At the r²SCAN level, cubic Cr4GeSe8 in F-43m, #216 shows a centroid of the Cr-projected phonon DOS of 218 cm^-1, a centroid of the Ge-projected phonon DOS of 179 cm^-1 and a centroid of the Se-projected phonon DOS of 150 cm^-1.
According to HSE06, a Mo_{V} center in alpha-V2O5 (remark: further charges may be stable) has a donor level (0/+1) above Ev of 2.41 eV and a donor level (0/+1) below Ec of 0.85 eV.
According to HSE06, orthorhombic Ca2Ru2O7 in Ima2, #46 has a calculated min. direct gap of 1.75 eV.
At the GGA-PBEsol level, MgH4O2BrCl in Cm shows a length of lattice vector a of 9.006 Å, a b lattice parameter of 8.391 Å, a cell parameter along the c axis of 3.776 Å, a volumetric mass density of 2.224 g/cc, a nearest-neighbor distance averaged over all atoms of 1.374 Å and a conventional unit cell angle β of 113.2 deg.
According to r²SCAN, CuAu-type InGaAs2 has a compression modulus of 64 GPa.
At the r²SCAN level, Sc2Pd6Pt in Fmmm shows a Vzz at the Sc nucleus of 0.72 ×10²¹ V/m², a quadrupole asymmetry parameter for scandium of 0.95, a Sc quadrupolar coupling magnitude of 3.83 MHz and a highest pure quadrupole resonance frequency of scandium of 0.740 MHz.
According to r2SCAN+rVV10, triclinic C15H10BF2NO in P-1, #2 has a shear modulus of 5.8 GPa, an elastic modulus of 15.3 GPa, a Poisson's ratio ν of 0.32, a volumetric mass density of 1.64 g/cc, a bulk modulus of 13.7 GPa and a universal anisotropic index of 4.5.
According to r2SCAN+rVV10, monoclinic C14H12CdN4OS2 in C2/c, #15 has an E above hull of 228 meV per atom, a cohesive energy (E_coh) of 4.94 eV atom⁻¹ and a volumetric mass density of 1.91 g/cc.
At the r²SCAN level, monoclinic ZrTiRh2Sb2 in Pm, #6 shows an E above hull of 12 meV per atom, a cohesive energy (E_coh) of 5.42 eV atom⁻¹, a volumetric mass density of 8.18 g/cc and an energy of formation including the spin-orbit interaction of -1.024 eV atom⁻¹.
According to HSE06, rhombohedral Rb3Ag4Cl9 in R-3m, #166 has a calculated E_gap of 0.00 eV.
According to r²SCAN, monoclinic SrCuSbS3 in P21/m, #11 has a conduction-band density-of-states effective mass of 1.1 m₀, a conduction-band effective DOS at 300 K of 3e+19 cm⁻³, a gap to the next-higher conduction band of 0.36 eV, an effective hole mass of 1.6 m₀, a valence-band density-of-states effective mass of 5.2 m₀ and a 300 K effective density of valence-band states NV of 3e+20 cm⁻³.
At the r2SCAN+U level, orthorhombic CsCr3O8 in Pnma, #62 shows an E above hull of 6 meV per atom and a volumetric mass density of 3.73 g/cc.
At the HSE06 level, K3PbIn3Br8 in R-3m shows a calculated min. direct gap of 3.43 eV, a calculated E_gap with SO coupling of 3.08 eV and a calculated direct band gap with SOC of 3.18 eV.
At the r2SCAN + SOC level, triclinic AsS2 in P-1, #2 shows a thermopower of the undoped material at 900 K assuming DOS-proportional scattering of -143 uV/K.
At the r2SCAN+D3(BJ) level, Si2C3 in Imma shows a volumetric mass density of 2.787 g/cc, a nearest-neighbor distance averaged over all atoms of 1.662 Å, a length of lattice vector a of 2.507 Å, a b lattice parameter of 20.21 Å, a cell parameter along the c axis of 4.336 Å and an average distance from the Si site to its first coordination shell of 1.946 Å.
At the r²SCAN level, orthorhombic TaFeGe in Pnma, #62 shows a mean atomic volume of 14.5 Å³ per atom.